Computed values

DFT (r2SCAN) gives tetragonal CuAl$_8$ (space group #139) a unit cell volume (18 atoms) of 275.9 Å³.

MACE-MPA-0 (machine-learned potential) predicts that La3Pt3InSn2 (space group Amm2) has a unit-cell volume (Z = 2) of 437.1 Å³ and a volume per atom of 24.28 Å³.